DFT results

Formula	Symmetry	System	Theory	Remark	Result	measured
In0.75Al0.25P/In0.8125Al0.1875As on InP(001)	-	-	HSE06+SOC	-	conduction band step from the first layer to the second layer -0.531 eV; valence band step from the second layer to the first layer -0.477 eV; theoretical band gap of the first layer 1.759 eV; theoretical band gap of the second layer 0.751 eV	-
MoFeRhPt	I-4m2, tetragonal	-	DFT (r2SCAN)	-	shortest Fe–Rh distance 2.71 Å; shortest Mo–Pt distance 2.71 Å; shortest Mo–Rh distance 2.71 Å	-
CeFe2F8	Cm	-	hybrid DFT (HSE06)	-	theoretical minimum direct band gap 1.66 eV	-
C16H8Cl3Cu2N4S4Se4	P-1, triclinic	-	r²SCAN+rVV10	-	enthalpy of formation 0.11 eV per atom	-
ThCr2Si2-type SmIr2Si2	-	-	MACE-MPA-0 (machine-learned potential)	without LO-TO splitting	highest Γ-point phonon frequency 419 cm⁻¹	-
ordered ScIn0.5Ga0.5O3	P-3m1, trigonal	-	mBJ	-	theoretical minimum direct energy gap 4.189 eV	-
cesium tetrathioarsenate	Pnma, orthorhombic	N-on-S substitution (NS), 4c site (0.21, 0.25, 0.75), most favorable growth conditions for this defect	r²SCAN+rVV10 with HSE06 band edges	-	defect formation energy at mid-gap 3.06 eV	-
L12 uranium trialuminide	-	-	rVV10	-	enthalpy of formation -0.24 eV per atom	formation enthalpy = -25.2 kcal/mol
ordered Ba0.25Sr0.75CoO3	P1, triclinic	-	r²SCAN+U shifted to the HSE06 gap	-	E_onset (direct absorption, α = 1/μm) 3.02 eV; theoretical onset–gap separation (E_onset − E_gap) 0.27 eV; E_onset (direct absorption, α = 10/μm) 3.21 eV; linear absorption coefficient (direct transitions, 589 nm) 0.00 per μm; theoretical maximum power conversion efficiency of a 0.5 μm thick solar cell from direct absorption 4.5 %	-
ScCoPdIn	F-43m	-	DFT (r2SCAN)	-	DOS(EF) 0.33 per eV per atom	-
ZrTi2Ni2Pd2As4	Pm, monoclinic	-	DFT (r2SCAN)	-	mean atomic volume 16.2 A^3/atom	-
ordered K1.5Na0.5ZnSe2	Cm, monoclinic	-	r²SCAN+rVV10+SOC	-	mean atomic volume 27.5 A^3/atom	-
CoIrAsO6	P-31c	at 300 K	r²SCAN+U	-	a-axis lattice thermal conductivity of a single 100 nm grain 7.0 W/(m K); b-axis κph within one 100 nm crystallite 7.0 W/(m K); c-axis κph within one 100 nm crystallite 3.9 W/(m K)	-
Cu3Au-type TiIr3	-	pressurized to 4 GPa	HISS	-	theoretical band gap 0.00 eV	-
Cs4U(SCN)8	P4/n, tetragonal	-	hybrid DFT (HSE06)	-	theoretical minimum direct band gap 2.95 eV	-
KGaH3BP2O10	C2/c, monoclinic	-	DFT (r2SCAN)	-	Vzz(P) 3.11 ×10²¹ V/m²; quadrupole asymmetry parameter for phosphorus 0.37	-
Ba2YV3O8	Pmmm, orthorhombic	-	hybrid DFT (HSE06)	-	theoretical band gap 0.96 eV	-
Bi2SSe2	R3m, rhombohedral	2D sheet, layer count 2	r²SCAN+D3(BJ)	-	cleavage energy Ecl 0.33 J/m^2	-
ScZrAl2	Pmmm, orthorhombic	-	DFT (r2SCAN)	-	unscreened Drude plasma energy 3.63 eV; lowest bulk plasmon energy 15.26 eV; solar absorptivity of the opaque material 44 %; visible light transmittance of a 10 nm film 26 %; spectral extent of optical hyperbolicity 0.00 eV; mean imaginary part of the interband dielectric function from 800 to 2500 nm 32	-
TiS2I2	-	Sb substituting for S (site 1 of 2) in a sheet, 1 in 12	PET-OMat-S (machine-learned potential)	-	energy of substitution 1.33 eV	-
Cd2OS	P3m1, trigonal	neutral O vacancy (VO), relative to the pure elements, supercell of 36 atoms	r²SCAN+D4	-	defect formation enthalpy ΔHf 2.80 eV	-
Mg4HfAg5	P4/mmm	-	DFT (r2SCAN)	-	density of states at the Fermi level with spin-orbit coupling 0.37 per eV per atom	-
Sc3Ru3GeP2	P-62m, hexagonal	-	DFT (r2SCAN)	-	imaginary part of the interband dielectric function at 0.5 eV 5.5; imaginary part of the interband dielectric function at 0.75 eV 8.7; imaginary part of the interband dielectric function at 1 eV 11; imaginary part of the interband dielectric function at 1.25 eV 15; imaginary part of the interband dielectric function at 1.5 eV 22; imaginary part of the interband dielectric function at 2 eV 19	-
Ag3Cd	Pm-3m, cubic	-	hybrid DFT (HSE06)	-	theoretical band gap 0.00 eV	-
Sc6NiSn2	P-62m, hexagonal	-	DFT (r2SCAN)	metallic, and in good metals electrons carry most of the heat	Pugh's ratio B/G 1.80; longitudinal wave velocity 5.31 km/s; shear wave velocity 3.00 km/s; mean acoustic wave velocity 3.33 km/s; Debye temperature TD 354 K; minimum lattice thermal conductivity κ_min 0.80 W/(m K)	-
Hf2TiSe3Te3	Cm, monoclinic	-	DFT-LDA	-	near-Fermi-level density of states (DOS, window half-width ≈ 0.2 eV) 0.285 states/eV per atom	-
RuPt5	C2/m, monoclinic	-	DFT (r2SCAN)	-	lowest optical phonon frequency at Γ (imaginary shown as negative) 83.34 cm⁻¹	-
amorphous La0.7Ti0.3O1N0.43 on GaN	-	-	dielectric-dependent PBE0	a learned potential made the glass	theoretical insulator band gap 3.603 eV	-
PdNiGe	P4/nmm, tetragonal	+1% [110] uniaxial strain	DFT (PBEsol)	-	lowest optical phonon frequency at Γ (imaginary shown as negative) 97.17 cm⁻¹	-
LuTa3ReOs3	R-3m	-	DFT (r2SCAN)	-	bulk modulus 268 GPa	-
Rb2Li2SiO4	P-1	-	GW (G0W0@r²SCAN)	-	theoretical band gap 7.22 eV	-
chalcopyrite copper indium telluride	-	negative charge carriers (e⁻)	HSE06+SOC	-	peak thermoelectric power factor per relaxation time at 300 K 6.4 ×10¹⁰ W/(m K² s); peak thermoelectric power factor per relaxation time at 600 K 23 ×10¹⁰ W/(m K² s); peak thermoelectric power factor per relaxation time at 900 K 45 ×10¹⁰ W/(m K² s)	-